Simulation summary

With DFT-HSE06, we obtain for Al3Co2W3 (P-62m) a unit cell volume of 113.0 Å³, a number of atoms in the cell of 8 and a volume per atom of 14.13 Å³.

With DFT-r2SCAN, we obtain for Mo5Ta3 (Immm) a unit cell volume (16 atoms) of 263.2 Å³.

With PET-MAD-S 1.6 (machine-learned potential), we obtain for Rb2ZrBr5I (I4mm) a unit cell volume (Z = 2) of 652.8 Å³.

Calculations on W6PtAl (Pm-3) with DFT-r2SCAN yield a unit cell volume (8 atoms) of 124.6 Å³.

With DFT-r2SCAN, we obtain for Be2LiBO4 (I-4) a unit cell volume (Z = 2) of 110.6 Å³.

Calculations on TiLi2K2Se4 (C2/m) with PET-OMat-S (machine-learned potential) yield a unit cell volume (18 atoms) of 427.3 Å³ and a volume per atom of 23.74 Å³.

With DFT-r2SCAN, we obtain for RbMnGa3 (Pm-3m) a unit cell volume of 110.5 Å³, a number of atoms in the cell of 5 and a volume per atom of 22.10 Å³.

With DFT-PBEsol, we obtain for CuAu-ordered In0.5Ga0.5Sb a unit cell volume (4 atoms) of 126.2 Å³.

With DFT-PBEsol, we obtain for YAsS2 (Cm) a unit cell volume of 417.4 Å³ and a number of formula units Z of 4.

With SCAN+rVV10, we obtain for AlGaInN3 (P3m1) a unit cell volume (6 atoms) of 73.90 Å³ and a volume per atom of 12.32 Å³.

Calculations on In4Te2SeS (R3m) with HSE06+D3(BJ) yield a unit cell volume (hexagonal axes) of 719.4 Å³ and a number of atoms in the cell of 24.

Calculations on Co2C (Pnnm) with DFT-PBEsol yield a unit cell volume (Z = 2) of 52.74 Å³.

Calculations on Au6KSb2 (P4/mmm) with DFT-r2SCAN yield a unit cell volume (Z = 1) of 210.3 Å³.

Calculations on Sc4HfNbCo6 (I4/mmm) with SevenNet-0 (machine-learned potential) yield a unit cell volume (24 atoms) of 364.6 Å³ and a volume per atom of 15.19 Å³.

Calculations on GaAlAsBi (Pmm2) with rSCAN yield a unit cell volume of 109.4 Å³ and a number of formula units Z of 1.

With DFT-PBEsol, we obtain for barium cobalt tantalate (Ba3CoTa2O9) (P-3m1) a unit cell volume (15 atoms) of 200.1 Å³.

With DFT-r2SCAN, we obtain for La4SeS3Po2 (Cm) a unit cell volume of 640.7 Å³ and a number of formula units Z of 2.

With DFT-r2SCAN, we obtain for TaWSi2C4 (P3m1) a unit cell volume of 94.61 Å³ and a number of formula units Z of 1.

With DFT (LDA), we obtain for Zn3Na2Te4 (P-43m) a unit cell volume (9 atoms) of 253.2 Å³.

Calculations on Cu4La11Si6 (C2/m) with DFT-r2SCAN yield a unit cell volume of 1113 Å³, a number of formula units Z of 2 and a volume per atom of 26.51 Å³.

With r²SCANh, we obtain for Nb8TiMg2O16 (P2) a unit cell volume of 303.5 Å³ and a number of atoms in the cell of 27.

Calculations on Cu3W (P-1) with DFT-r2SCAN yield a unit cell volume (80 atoms) of 1014 Å³.

With optB88-vdW, we obtain for CuAuSrGe2 (I-4m2) a unit cell volume (Z = 2) of 204.9 Å³.

Calculations on Ca4Zn2SbAsBi2 (Cm) with PET-MAD-S 1.6 (machine-learned potential) yield a unit cell volume of 549.6 Å³ and a number of formula units Z of 2.